Within DFT-PBEsol, lanthanum nickel borocarbide (space group I4/mmm, No. 139) is found to have a resistivity ρ at 300 K of 14.8 μΩ cm. Within DFT-r2SCAN, ZrNbN (space group P3m1, No. 156) is found to have a resistivity ρ at 300 K of 30.1 μΩ cm. Within DFT-r2SCAN, CrB-type niobium monoboride (space group Cmcm, No. 63) (+1% strain applied along the [010] axis) is found to have a resistivity ρ at 300 K of 10.0 μΩ cm. Experiment gives unstrained NbB (CrB type, Cmcm) a resistivity of 64.5 μΩ cm (ceramic, hot-pressed). RuRhAl2 (space group P4/mmm, No. 123) (superlattice with 2/2 periodicity) was studied in DFT-PBEsol, where its resistivity ρ at 300 K equals 8.8 μΩ cm.